Calculated properties

monoclinic Ca3AlN3 (P2_1/c), Ca monovacancy, Wyckoff position 4e at (0.35, 0.72, 0.8)
functional: r2SCAN with HSE06 band edges
zero-phonon line for electron capture in charge state -1: 2.81 eV
Franck–Condon shift for electron capture at charge -1: 0.60 eV
average vibrational quantum for electron capture by a centre of charge -1: 54 meV
lower limit of the Huang-Rhys parameter for electron capture at q = -1: 11.2
classical ΔE_b for nonradiative electron capture at charge -1: 2.01 eV
E_em (radiative e⁻ capture, initial charge -1): 2.20 eV

orthorhombic Hf7Sb2As2 (Imm2)
functional: DFT-r2SCAN
450 nm reflectance: 45 %
550 nm reflectance: 47 %
633 nm reflectance: 51 %
650 nm reflectance: 51 %

Y5Ir2Ga (I4/mcm)
functional: DFT-r2SCAN
number of electrons outside the atoms per formula unit: 0.06

monoclinic Ca2CoF6 (P2_1/c)
functional: r2SCAN+U and HSE06
maximum polar-mode LO frequency ω_LO: 513 cm⁻¹

HfO2 (Pca21), F on O's site next to La on Hf's site
functional: DFT-HSE06
remark: the host may rearrange around F_O–La_Hf(+2)
total spin moment for q = +2: 2 Bohr magnetons

monoclinic TlNpS2F (P2_1/m)
functional: DFT-HSE06
calculated E_g (direct): 2.22 eV

film of rutile iridium oxide (101) on tetragonal Sr2ZnN2(110)
functional: r2SCAN+rVV10 with HSE06 band edges
remark: this method failed a lab check: a barrier's change between two metals on one substrate
n-SBH: 0.953 eV
p-SBH: 0.668 eV

CaScRuO6 (P-31c)
functional: DFT-r2SCAN
D(E_F): 0.27 per eV per atom

monoclinic Ca2PbFeCl8 (P2/m)
functional: r2SCAN+U+rVV10
abs(m_spin) on Fe (SOC): 3.63 Bohr magnetons

orthorhombic Cu2SiSe2S (110) (Cmc2_1), SiSeS termination above Cu
functional: DFT-r2SCAN
surface formation energy: 0.35 J/m²

Ru0.133Al0.867As (F-43m), statistically disordered mixed crystal
functional: DFT-HSE06
calculated bandgap: 0.50 eV

orthorhombic Ni5PdZn6 (Cmmm)
functional: DFT-r2SCAN
ρλ figure of merit along the worst transport axis: 15.1 ×10⁻¹⁶ Ω m²

monoclinic LaBiO4 (P2_1/c)
functional: r2SCAN + spin-orbit coupling
remark: The undoped crystal's own electrons and holes change the coefficient by 10 μV/K or more up to 10¹⁸ per cm³ at 900 K, and the second set's often at heavier doping and lower temperature too. Those values hang on the gap, and on giving electrons and holes the same relaxation time. r2SCAN usually makes a gap too narrow. HSE06 gives these bands a gap of 2.23 eV
intrinsic thermopower along the most conductive direction at 900 K: -705 μV/K
S (undoped, second-best conducting axis, 900 K): -659 μV/K
intrinsic S at T = 900 K along the principal axis with the smallest σ: -679 μV/K

triclinic CuSbO3F (P-1), T/K = 300
functional: DFT-r2SCAN
frequency ω at which the normalized cumulative κ_L of 100 nm grains reaches 50%: 76 cm⁻¹
frequency ω at which the normalized cumulative κ_L of 100 nm grains reaches 90%: 251 cm⁻¹

SrBi4S7 (Cm)
functional: r2SCAN+rVV10
first-order pressure coefficient of the electronic gap: -41.0 meV/GPa
calculated hydrostatic deformation potential of the gap (dE_g/dlnV): 1.61 eV
calculated V(∂E_g^dir/∂V): 1.23 eV
incompressibility K: 39.3 GPa

C6H10CoN2O8 (C2/c)
functional: r2SCAN+U+rVV10
m_e* along b: 2.2 m_0
electron effective mass along an axis tilted 9 degrees from [101]: 2.6 m_0
electron effective mass along an axis tilted 13 degrees from [10−1]: 9.2 m_0

hexagonal Ca4OCl6 (P6_3mc)
functional: DFT-r2SCAN
m_e* in the ab plane: 3.1 m_0
m_e* along c: 2.8 m_0

L21 ScCu2In
functional: DFT-r2SCAN
bulk modulus: 109 GPa

orthorhombic BaSr2O3 (Immm), Ba monovacancy, Δμ at the growth limit of lowest defect ΔH_f
functional: r2SCAN with HSE06 band edges
E_f(q = +1, E_F = E_VBM): 3.06 eV
E_f(q = -1, E_F = E_VBM): 3.27 eV
E_f(q = -2, E_F = E_VBM): 4.22 eV

double perovskite Ba2LuTaO6, substitutional W on the Ta site, 1 of 4 replaced
functional: v2-sregTM
calculated width of the largest electronic gap close to E_F: 2.869 eV
calculated occupied-unoccupied gap: 0.000 eV

triclinic C15H15NO3S (P-1)
functional: DFT-HSE06
calculated bandgap: 4.77 eV

monoclinic Ga2Si2O7 (010) (P2_1/c), d_slab = 14.1 Å
functional: HSEsol
calculated smallest direct gap: 4.691 eV

Ti2MoNi (P4/mmm)
functional: DFT-r2SCAN
magnitude of e²qQ/h at the Mo site: 4.32 MHz
highest-frequency Mo NQR line: 1.30 MHz
zz component of the Ni electric-field-gradient tensor in its principal axis system: 3.39 ×10²¹ V/m²
EFG asymmetry parameter η at the Ni site: 0.00
magnitude of e²qQ/h at the Ni site: 13.3 MHz
highest-frequency Ni NQR line: 6.63 MHz

cubic Li8TeS3 (Pm-3m), substitutional As on the Te site, 1 of 4 replaced
functional: DFT-r2SCAN
lattice parameter a: 5.871 Å
ΔV_atom/V_atom: -1.303 %